Simulation summary

At the HSE06 + spin-orbit coupling level, ordered Ga₀.₅Al₀.₅Sb (I4̄2d, tetragonal) shows a Sa (undoped, 600 K) of -347 uV/K, a Sa (undoped, 900 K) of -252 uV/K, a thermoelectric power of the undoped crystal parallel to the c axis at 600 K of -275 uV/K and a thermoelectric power of the undoped crystal parallel to the c axis at 900 K of -185 uV/K.

According to r2SCAN + spin-orbit coupling, ordered Sn₀.₂₅Ge₀.₅Si₀.₂₅ (I4̄2d, tetragonal) (remark: The undoped crystal's own electrons and holes change the coefficient by 10 μV/K or more up to 10¹⁸ per cm³ at 600 K and up to 10¹⁹ at 900 K, and the second set's often at heavier doping and lower temperature too. Those values, of which some even have their sign reversed, hang on the gap, and on giving electrons and holes the same relaxation time. r2SCAN usually makes a gap too narrow. HSE06 gives these bands a gap of 0.92 eV) has a Sa (undoped, 300 K) of -425 uV/K, a Sa (undoped, 600 K) of -253 uV/K, a Sa (undoped, 900 K) of -184 uV/K, a thermoelectric power of the undoped crystal parallel to the c axis at 300 K of -229 uV/K, a thermoelectric power of the undoped crystal parallel to the c axis at 600 K of -116 uV/K and a thermoelectric power of the undoped crystal parallel to the c axis at 900 K of -80 uV/K.

At the r2SCAN + spin-orbit coupling level, Ba2CdAs2 (Cmc21) (remark: The undoped crystal's own electrons and holes change the coefficient by 10 μV/K or more up to 10¹⁸ per cm³ at 900 K, and the second set's often at heavier doping and lower temperature too. Those values hang on the gap, and on giving electrons and holes the same relaxation time. r2SCAN usually makes a gap too narrow. HSE06 gives these bands a gap of 1.03 eV) shows a S (undoped, 600 K) of -325 uV/K and a S (undoped, 900 K) of -240 uV/K.

At the r2SCAN + spin-orbit coupling level, Cu₂ZnGeTe₂S₂ (C2, monoclinic) (remark: The undoped crystal's own electrons and holes change the coefficient by 10 μV/K or more up to 10¹⁹ per cm³ at 600 K and up to 10²⁰ at 900 K, and the second set's often at heavier doping and lower temperature too. Those values, of which some even have their sign reversed, hang on the gap, and on giving electrons and holes the same relaxation time. r2SCAN usually makes a gap too narrow. HSE06 gives these bands a gap of 0.93 eV) shows a Seebeck coeff. (intrinsic, 3rd most conductive direction, 300 K) of -316 uV/K, a Seebeck coeff. (intrinsic, 3rd most conductive direction, 600 K) of -139 uV/K and a Seebeck coeff. (intrinsic, 3rd most conductive direction, 900 K) of -80 uV/K.

According to HSE06 + spin-orbit coupling, rhombohedral AgBiSe2 (R-3m) has a Sa (undoped, 300 K) of -6 uV/K, a Sa (undoped, 600 K) of 34 uV/K, a Sa (undoped, 900 K) of 60 uV/K, a thermoelectric power of the undoped crystal parallel to the c axis at 300 K of 571 uV/K, a thermoelectric power of the undoped crystal parallel to the c axis at 600 K of 474 uV/K and a thermoelectric power of the undoped crystal parallel to the c axis at 900 K of 393 uV/K.

At the r2SCAN + spin-orbit coupling level, Bi₂PdO₄ (P4/ncc, tetragonal) (remark: The undoped crystal's own electrons and holes change the coefficient by 10 μV/K or more up to 10¹⁹ per cm³ at 300 K, up to 10²⁰ at 600 K and up to 10²⁰ at 900 K, and the second set's often at heavier doping and lower temperature too. Those values hang on the gap, and on giving electrons and holes the same relaxation time. r2SCAN usually makes a gap too narrow. HSE06 gives these bands a gap of 1.43 eV) shows a S (undoped, 600 K) of 15 uV/K and a S (undoped, 900 K) of 8 uV/K.

At the r2SCAN + spin-orbit coupling level, PrAuSn (P6₃mc, hexagonal) (remark: The undoped crystal's own electrons and holes change the coefficient by 10 μV/K or more up to 10²⁰ per cm³ at 300 K, up to 10²⁰ at 600 K and up to 10²⁰ at 900 K, and the second set's often at heavier doping and lower temperature too. Those values, of which some even have their sign reversed, hang on the overlap, and on giving electrons and holes the same relaxation time. r2SCAN can close a real gap. In the DFT code and without spin-orbit coupling, HSE06 gives these bands no gap) shows a S (undoped, 300 K) of -19 uV/K, a S (undoped, 600 K) of -19 uV/K and a S (undoped, 900 K) of -20 uV/K.

At the r2SCAN + spin-orbit coupling level, TmP₅ (P2₁/m, monoclinic) (remark: The undoped crystal's own electrons and holes change the coefficient by 10 μV/K or more up to 10¹⁹ per cm³ at 600 K and up to 10²⁰ at 900 K, and the second set's often at heavier doping and lower temperature too. Those values, of which some even have their sign reversed, hang on the gap, and on giving electrons and holes the same relaxation time. r2SCAN usually makes a gap too narrow. In the DFT code and without spin-orbit coupling, HSE06 gives these bands a gap of 0.69 eV) shows a Seebeck coeff. (intrinsic, 3rd most conductive direction, 300 K) of 155 uV/K, a Seebeck coeff. (intrinsic, 3rd most conductive direction, 600 K) of 54 uV/K and a Seebeck coeff. (intrinsic, 3rd most conductive direction, 900 K) of -2 uV/K.

At the r2SCAN + spin-orbit coupling level, BiP₅ (P2₁/m, monoclinic) (remark: The undoped crystal's own electrons and holes change the coefficient by 10 μV/K or more up to 10²⁰ per cm³ at 300 K, up to 10²⁰ at 600 K and up to 10²⁰ at 900 K, and the second set's often at heavier doping and lower temperature too. Those values, of which some even have their sign reversed, hang on the overlap, and on giving electrons and holes the same relaxation time. r2SCAN can close a real gap. HSE06 gives these bands no gap) shows a S (undoped, 300 K) of -11 uV/K, a S (undoped, 600 K) of -8 uV/K and a S (undoped, 900 K) of -3 uV/K.

According to r2SCAN + spin-orbit coupling, Cu₂HgGeSe₂S₂ (Fmm2, orthorhombic) (remark: The undoped crystal's own electrons and holes change the coefficient by 10 μV/K or more up to 10¹⁸ per cm³ at 300 K, up to 10¹⁹ at 600 K and up to 10²⁰ at 900 K, and the second set's often at heavier doping and lower temperature too. Those values, of which some even have their sign reversed, hang on the gap, and on giving electrons and holes the same relaxation time. r2SCAN usually makes a gap too narrow. HSE06 gives these bands a gap of 0.81 eV) has a Sa (undoped, 300 K) of -212 uV/K, a Sa (undoped, 600 K) of -101 uV/K, a Sa (undoped, 900 K) of -88 uV/K, a thermopower S (undoped, b direction, 300 K) of -268 uV/K, a thermopower S (undoped, b direction, 600 K) of -133 uV/K and a thermopower S (undoped, b direction, 900 K) of -111 uV/K.

At the r2SCAN + spin-orbit coupling level, ordered W₀.₅Mo₀.₅S₂ (P6̄m2, hexagonal) (remark: The undoped crystal's own electrons and holes change the coefficient by 10 μV/K or more up to 10¹⁸ per cm³ at 900 K, and the second set's often at heavier doping and lower temperature too. Those values hang on the gap, and on giving electrons and holes the same relaxation time. r2SCAN usually makes a gap too narrow. HSE06 gives these bands a gap of 1.34 eV) shows a Sa (undoped, 600 K) of -143 uV/K, a Sa (undoped, 900 K) of -68 uV/K and a thermoelectric power of the undoped crystal parallel to the c axis at 600 K of 239 uV/K.

According to r2SCAN + spin-orbit coupling, Ba₂Sr₂As₂O (I4/mmm, tetragonal) (remark: The undoped crystal's own electrons and holes change the coefficient by 10 μV/K or more up to 10¹⁸ per cm³ at 900 K, and the second set's often at heavier doping and lower temperature too. Those values hang on the gap, and on giving electrons and holes the same relaxation time. r2SCAN usually makes a gap too narrow. HSE06 gives these bands a gap of 1.07 eV) has a Sa (undoped, 600 K) of -142 uV/K, a Sa (undoped, 900 K) of -171 uV/K, a thermoelectric power of the undoped crystal parallel to the c axis at 600 K of -300 uV/K and a thermoelectric power of the undoped crystal parallel to the c axis at 900 K of -254 uV/K.

According to r2SCAN + spin-orbit coupling, costibite (CoSbS) (remark: The undoped crystal's own electrons and holes change the coefficient by 10 μV/K or more up to 10²⁰ per cm³ at 300 K, up to 10²⁰ at 600 K and up to 10²⁰ at 900 K, and the second set's often at heavier doping and lower temperature too. Those values, of which some even have their sign reversed, hang on the overlap, and on giving electrons and holes the same relaxation time. r2SCAN can close a real gap. HSE06 gives these bands a gap of 0.58 eV) has a S (undoped, 300 K) of 21 uV/K, a S (undoped, 600 K) of 8 uV/K and a S (undoped, 900 K) of -8 uV/K.

At the r2SCAN + spin-orbit coupling level, AlTe (P6₃/mmc, hexagonal) (remark: The undoped crystal's own electrons and holes change the coefficient by 10 μV/K or more up to 10¹⁸ per cm³ at 900 K, and the second set's often at heavier doping and lower temperature too. Those values hang on the gap, and on giving electrons and holes the same relaxation time. r2SCAN usually makes a gap too narrow. HSE06 gives these bands a gap of 1.38 eV) shows a Sa (undoped, 600 K) of -596 uV/K, a Sa (undoped, 900 K) of -438 uV/K and a thermoelectric power of the undoped crystal parallel to the c axis at 600 K of 520 uV/K.

At the HSE06 + spin-orbit coupling level, ZnIn₄P₄S (R3m, rhombohedral) shows a Sa (undoped, 900 K) of -430 uV/K and a thermoelectric power of the undoped crystal parallel to the c axis at 900 K of -833 uV/K.

According to r2SCAN + spin-orbit coupling, AgScSeS (R3m) has a S (undoped, 900 K) of 29 uV/K.